At the r2SCAN+rVV10 level, BaS(211) surface in Pm$\bar{3}$m, cubic (BaS-terminated, with BaS beneath) shows a surface formation energy of 0.6 J/m^2.
At the DFT (r2SCAN) level, the (113) surface of TiTaFe4Al2 in P4/mmm shows a surface formation energy of 2.4 J/m^2.
At the DFT (r2SCAN) level, IrBaSi$_{3}$(112) surface in I4mm, tetragonal shows a surface formation energy of 0.9 J/m^2.
According to DFT (r2SCAN), AlBe$_{2}$Zn$_{2}$LiS$_{6}$(310) surface in Pna2$_{1}$, orthorhombic has a surface formation energy of 0.5 J/m^2.